tetragonal S (elemental sulfur) [I4/mmm] was studied in LDA, where its volume of the unit cell (4 atoms) equals 79.97 Å³ and its volume per atom equals 19.99 Å³.

monoclinic BaMgTiO4 [Cc] was studied in PBE, where its volume of the unit cell equals 474.9 Å³, its number of formula units Z equals 4 and its volume per atom equals 16.96 Å³.

orthorhombic ZrHfSiGe [Pmm2] was studied in LDA, where its volume of the unit cell (8 atoms) equals 140.1 Å³.

Within PBEsol, monoclinic Cd2Zn3SSe4 [Cm] is found to have a volume of the unit cell of 476.3 Å³ and a number of atoms in the cell of 20.

rhombohedral diantimony triselenide [R-3m] was studied in vdW-DF-cx, where its volume of the unit cell (hexagonal axes, 15 atoms) equals 403.7 Å³.

Within BEEF-vdW, cubic WMo2Cr [F-43m] is found to have a volume of the unit cell (Z = 4) of 239.1 Å³.

Within SevenNet-0 (machine-learned potential), tetragonal NbRh3In2 [P4/mmm] (remark: doubtful: it relaxed to a cell whose proportions differ from the given one's by over 8%) is found to have a volume of the unit cell of 101.4 Å³ and a number of atoms in the cell of 6.

Ti2GeC MAX phase [P63/mmc] was studied in PBEsol, where its volume of the unit cell equals 104.0 Å³ and its number of formula units Z equals 2.

cubic BaNiSn [P2_13] was studied in PBEsol, where its volume of the unit cell (Z = 4) equals 321.9 Å³.

Within PET-MAD-S 1.6 (machine-learned potential), TlCdRhI6 [P312] is found to have a volume of the unit cell of 358.3 Å³ and a number of atoms in the cell of 9.

Within r2SCAN+rVV10, triclinic C14H26MgO20S2 [P-1] is found to have a volume of the unit cell (Z = 1) of 589.7 Å³.

Within PBEsol, LaVO4 [P21/c] is found to have a volume of the unit cell (Z = 4) of 326.9 Å³.

Fr2MoAgCl6 [Fm-3m] was studied in optPBE-vdW, where its volume of the unit cell equals 1169 Å³ and its number of atoms in the cell equals 40.

NiO [Fm-3m] was studied in RPBE, where its volume of the unit cell equals 76.24 Å³ and its number of formula units Z equals 4.

Within LAK, FeB-type titanium monosilicide is found to have a volume of the unit cell of 119.8 Å³, a number of formula units Z of 4 and a volume per atom of 14.97 Å³.

Within r2SCAN, monoclinic SiO (silicon(II) oxide) [C2] is found to have a volume of the unit cell (160 atoms) of 2426 Å³ and a volume per atom of 15.16 Å³.

Within PET-OMat-S (machine-learned potential), monoclinic CePd2Al3In5 [Cm] is found to have a volume of the unit cell of 476.8 Å³ and a number of formula units Z of 2.

Within r2SCAN+D3(BJ), tetragonal BeAg2TiSe4 [I-42m] is found to have a volume of the unit cell (Z = 2) of 367.3 Å³.

Within GFN1-xTB (tight binding), rock-salt titanium(IV) carbide [Fm-3m] is found to have a volume of the unit cell of 78.38 Å³ and a number of formula units Z of 4.

Within TPSS, Mo2GaC [R3m] is found to have a volume of the unit cell (hexagonal axes) of 157.8 Å³ and a number of formula units Z of 3.

Within PET-OMat-S (machine-learned potential), orthorhombic LiFeSbO4 [Pnma] (remark: not the ground state) is found to have a volume of the unit cell of 356.1 Å³, a number of formula units Z of 4 and a volume per atom of 12.72 Å³.

cubic RhZnCu4 [F-43m] was studied in vdW-DF-cx, where its volume of the unit cell (Z = 4) equals 296.8 Å³ and its volume per atom equals 12.37 Å³.

Within PBEsol, orthorhombic GeSi3 [Pmma] is found to have a volume of the unit cell (8 atoms) of 166.1 Å³.

Within LAK, hexagonal KZnP [P6_3/mmc] is found to have a volume of the unit cell of 147.7 Å³, a number of atoms in the cell of 6 and a volume per atom of 24.61 Å³.

Within r2SCAN+rVV10, monoclinic Cs2SnS14 [P2_1/c] is found to have a volume of the unit cell (68 atoms) of 1874 Å³.

Within r2SCAN+rVV10, trigonal Rb2SnAs2Se6 [P-3] is found to have a volume of the unit cell of 333.0 Å³ and a number of atoms in the cell of 11.

Within TM, monoclinic Ga2AlPSe3 [Cm] is found to have a volume of the unit cell of 321.9 Å³ and a number of atoms in the cell of 14.

Within MACE-MPA-0 (machine-learned potential), orthorhombic YLu2NbO7 [Cmcm] is found to have a volume of the unit cell (44 atoms) of 571.1 Å³.

Within r2SCAN, monoclinic Mn2FePtNi8 [Cm] is found to have a volume of the unit cell of 277.5 Å³ and a number of atoms in the cell of 24.

Ni16Ge15Te [Pm] was studied in r2SCAN, where its volume of the unit cell (Z = 1) equals 436.8 Å³ and its volume per atom equals 13.65 Å³.

Within HSE06, orthorhombic K2SBr3F3 [Fmm2] is found to have a volume of the unit cell of 990.7 Å³, a number of formula units Z of 4 and a volume per atom of 27.52 Å³.

triclinic TaNbS5 [P1] was studied in PBEsol, where its volume of the unit cell (Z = 3) equals 471.3 Å³ and its volume per atom equals 22.44 Å³.